Calculated properties

| formula | space group | method | remark | result |
|---|---|---|---|---|
| La8P4Se3 | No. 12 | r2SCAN+rVV10 | - | volume of the unit cell 880.8 Å³; number of atoms in the cell 30 |
| Cd7HgS8 | No. 8 | Stillinger-Weber (force field) | - | volume of the unit cell 795.9 Å³; number of formula units Z 2; volume per atom 24.87 Å³ |
| Nb2V3Mo2 | No. 166 | HSE12s | doubtful: this method may have relaxed the cell to another structure than the given one | volume of the unit cell (hexagonal axes, 21 atoms) 315.0 Å³; volume per atom 15.00 Å³ |
| BaSnS3 | No. 63 | r2SCAN+SOC | - | volume of the unit cell (20 atoms) 496.4 Å³; volume per atom 24.82 Å³ |
| PtAl4Si | R-3m | r²SCAN | - | volume of the unit cell (hexagonal axes, 18 atoms) 315.0 Å³ |
| inverse perovskite Ca3TlN | - | r²SCAN | - | volume of the unit cell 118.4 Å³; number of atoms in the cell 5 |
| MnNi3Ga3Si2 | No. 8 | r²SCAN | - | volume of the unit cell (18 atoms) 228.1 Å³ |
| Cu5Hg2Ga | No. 69 | HISS | - | volume of the unit cell (32 atoms) 462.5 Å³ |
| HfTi2Ta2N5 | R-3m | BEEF-vdW | - | volume of the unit cell (hexagonal axes, Z = 3) 316.0 Å³ |
| 2H-NbSe2 | - | GFN1-xTB (tight binding) | doubtful: it relaxed to a cell whose proportions differ from the given one's by over 8% | volume of the unit cell (6 atoms) 105.0 Å³ |
| Nb2Ni9Ag | No. 123 | r²SCAN | - | volume of the unit cell 144.6 Å³; number of atoms in the cell 12 |
| Pd9Mg2Zn | No. 164 | r2SCAN-L | - | volume of the unit cell 183.4 Å³; number of formula units Z 1; volume per atom 15.28 Å³ |
| InAl2Bi3 | No. 156 | revPBE | - | volume of the unit cell (Z = 1) 217.4 Å³ |
| Cs3NaSe4 | Immm | r²SCAN | - | volume of the unit cell 642.2 Å³; number of formula units Z 2; volume per atom 40.14 Å³ |
| Zn4CoGaO7 | P63/mmc | PBE+U | - | volume of the unit cell 304.5 Å³; number of atoms in the cell 26 |
| Ti3Ir2NiSi3 | No. 189 | r²SCAN | - | volume of the unit cell (9 atoms) 124.5 Å³ |
| Pt3Ge | I4/mcm | HSE | - | volume of the unit cell (16 atoms) 242.0 Å³ |
| FeThRuO6 | P21/m | r2SCAN+U | - | volume of the unit cell (18 atoms) 231.3 Å³ |
| MgBeTe2 | No. 122 | r2SCAN+rVV10 | - | volume of the unit cell 438.9 Å³; number of formula units Z 4; volume per atom 27.43 Å³ |
| Ba3PbMg2F12 | No. 38 | SevenNet-0 (machine-learned potential) | - | volume of the unit cell (36 atoms) 555.2 Å³ |
| LaNiO3 | R-3c | r²SCAN | - | volume of the unit cell (hexagonal axes) 338.4 Å³; number of formula units Z 6 |
| wurtzite HgS | No. 186 | GGA-PBEsol | - | volume of the unit cell (Z = 2) 101.5 Å³ |
| Zr3Pd7Si4 | C2/m | r²SCAN | - | volume of the unit cell 441.0 Å³; number of atoms in the cell 28 |
| Y5C18P4 | P321 | r2SCAN+rVV10 | - | volume of the unit cell 363.1 Å³; number of formula units Z 1 |
| BaAl2HfO6 | No. 123 | r2SCAN+rVV10 | - | volume of the unit cell 103.4 Å³; number of atoms in the cell 10; volume per atom 10.34 Å³ |
| MgZrAu2 | P63/mmc | r²SCAN | - | volume of the unit cell (8 atoms) 153.9 Å³ |
| Al3CrVSiO12 | P-1 | r²SCAN | - | volume of the unit cell 410.0 Å³; number of formula units Z 2 |
| Ir3ZnB2 | No. 51 | r²SCAN | - | volume of the unit cell 141.7 Å³; number of atoms in the cell 12 |
| AgNSe3 | No. 161 | GGA-PBE | - | volume of the unit cell (hexagonal axes) 655.7 Å³; number of formula units Z 6 |
| RbClO4 | No. 62 | r2SCAN+rVV10 | - | volume of the unit cell 384.0 Å³; number of atoms in the cell 24; volume per atom 16.00 Å³ |
| Ba2Pb2Ti3O10 | No. 42 | r2SCAN+rVV10 | - | volume of the unit cell 914.6 Å³; number of formula units Z 4 |
| Li4Ni5O10 | No. 12 | r2SCAN+U | - | volume of the unit cell (38 atoms) 334.4 Å³ |